{"compound": "KTl₃Br₆", "space_group": "#14", "method": "r2SCAN+rVV10", "3p-projected electron count per K site in the occupied bands": 6.0, "mean energy of the filled potassium 3p states measured from the valence band edge [eV]": -12.31, "6s-projected electron count per Tl site in the occupied bands": 1.7, "mean energy of the filled thallium 6s states measured from the valence band edge [eV]": -3.79, "6p-projected electron count per Tl site in the occupied bands": 1.0, "4p-projected electron count per Br site in the occupied bands": 5.4}
{"compound": "CoRh9Ir2", "space_group": "P4/mmm", "method": "r2SCAN meta-GGA", "3d-projected electron count per Co site in the occupied bands": 7.5, "occupied Co 3d band centre relative to E_F [eV]": -2.92, "4d-projected electron count per Rh site in the occupied bands": 8.2, "occupied Rh 4d band centre relative to E_F [eV]": -3.18, "5d-projected electron count per Ir site in the occupied bands": 7.8, "occupied Ir 5d band centre relative to E_F [eV]": -3.60}
{"compound": "Sc₂Ni₉Al", "space_group": "#123", "method": "r2SCAN meta-GGA", "3d-projected electron count per Sc site in the occupied bands": 2.1, "occupied Sc 3d band centre relative to E_F [eV]": -2.55, "3d-projected electron count per Ni site in the occupied bands": 8.9, "occupied Ni 3d band centre relative to E_F [eV]": -1.94, "3p-projected electron count per Al site in the occupied bands": 2.5, "occupied Al 3p band centre relative to E_F [eV]": -4.26}
{"compound": "La₃AlTe₆", "space_group": "#36", "method": "r2SCAN+rVV10", "5d-projected electron count per La site in the occupied bands": 1.8, "4f-projected electron count per La site in the occupied bands": 0.2, "mean energy of the filled lanthanum 4f states measured from the valence band edge [eV]": -1.04, "3p-projected electron count per Al site in the occupied bands": 1.8, "5s-projected electron count per Te site in the occupied bands": 1.7, "mean energy of the filled tellurium 5s states measured from the valence band edge [eV]": -10.25}